Task: estimate the PBE result for Pb₂HfO₄ (No. 14).
Answer: cell volume (Z = 2) 272.9 Å³

Task: estimate the r2SCAN result for Al2Si2O7 (P21/m).
Answer: cell volume (22 atoms) 224.9 Å³ and volume per atom 10.22 Å³

Task: estimate the PET-OMAD-S (machine-learned potential) result for In₃Ga₃P₃SbAs₂ (No. 8).
Answer: cell volume (Z = 2) 598.1 Å³

Q: What does r2SCAN give for La₂Al₂Sn (No. 127)?
A: The cell volume (10 atoms) is 272.2 Å³.

Q: What does r2SCAN+rVV10 give for Li₂AuBi (No. 216)?
A: The cell volume (16 atoms) is 302.6 Å³.

Task: estimate the HSE06 result for Gd₈CoAl₇O₂₄ (No. 2).
Answer: cell volume 414.0 Å³ and number of formula units Z 1

Task: estimate the SevenNet-0 (machine-learned potential) result for Ca2MgHf9N3 (P-3m1).
Answer: cell volume 287.6 Å³, number of formula units Z 1 and volume per atom 19.17 Å³

Q: What does r2SCAN give for TiTaN (No. 65)?
A: The cell volume (12 atoms) is 154.0 Å³ and the volume per atom is 12.83 Å³.

Task: estimate the r2SCAN result for Li3Pu2Cl8 (P-1).
Answer: cell volume (Z = 1) 313.4 Å³

Q: What does PBEsol give for K₂RhF₆ (No. 164)?
A: The cell volume is 131.4 Å³ and the number of atoms in the cell is 9.

Q: What does PET-OMat-S (machine-learned potential) give for TiBiSc₂O₆ (No. 146)?
A: The cell volume (hexagonal axes) is 381.8 Å³ and the number of formula units Z is 3.

Q: What does r2SCAN+U give for BaCu₃O₄ (No. 223)?
A: The cell volume is 201.8 Å³ and the number of formula units Z is 2.